Simulation summary

Within r2SCAN, Li₄CdN₂ in C2/m (+2.4% (0001) biaxial strain) is found to have a longest distance from Li to its first shell of neighbours of 2.533 Å and a strain normal to the (0001) plane of -0.716 %.